First-principles data

* RhCo₆Pt (space group P4/mmm): PET-OMat-S (machine-learned potential) cell volume V 96.17 Å³, number of atoms in the cell 8
* TaNbCo₆ (space group P6̄m2): r²SCAN unit cell volume 93.40 Å³, number of formula units Z 1
* CsRbIn₂BrCl₅ (space group Imm2): PBEsol conventional cell volume 661.1 Å³, number of formula units Z 2, volume per atom 33.05 Å³
* CaCoSb₂ (space group P4/nmm): PBEsol unit cell volume 178.7 Å³, number of atoms in the cell 8
* AgIn2AsTe2 (space group I-4m2): r²SCAN unit-cell volume 385.4 Å³, number of atoms in the cell 12
* SiC (space group P63/mmc): PBEsol conventional cell volume 33.35 Å³, number of atoms in the cell 4
* BaMg₂AuZn (space group I4mm): rev-vdW-DF2 cell volume V (Z = 2) 252.7 Å³
* Ti (space group Fm-3m): PET-OMat-S (machine-learned potential) unit cell volume 68.94 Å³, number of atoms in the cell 4, volume per atom 17.23 Å³
* ZrTi₃PdAu (space group I4/mmm): PBEsol conventional cell volume (24 atoms) 409.0 Å³
* YZnGa₃ (space group I4mm): PET-OMAD-S (machine-learned potential) unit cell volume (10 atoms) 181.0 Å³
* W₃Mo (space group Fm3̄m): LDA unit cell volume 245.4 Å³, number of atoms in the cell 16
* CeTe3 (space group Cmcm): PBEsol unit cell volume (16 atoms) 478.4 Å³